When Pt2Li (No. 227) is calculated with DFT-HSE06, the mean density of states in a window of roughly ±0.2 eV centred on E_F is 0.264 states/eV per atom.
We ran r2SCAN+rVV10 on TaNbPt3 (No. 99) and found that its mean density of states in a window of roughly ±0.2 eV centred on E_F is 0.501 states/eV per atom.
We ran DFT-PBEsol on a (100) film of WMoCr (about 9 Å thick (on the ordered crystal's own axes), with V for the outermost Cr) and found that its mean density of states in a window of roughly ±0.2 eV centred on E_F is 1.017 states/eV per atom.
We ran DFT-HSE06 on LaCoSiP (No. 129) and found that its mean density of states in a window of roughly ±0.2 eV centred on E_F is 0.281 states/eV per atom, its spin polarization P close to the Fermi level is 19.18 %, its isotropic shear modulus μ (Hill approximation) is 53.25 GPa, its VRH Young's modulus is 134.8 GPa, its C11 is 197.1 GPa and its C12 is 39.21 GPa.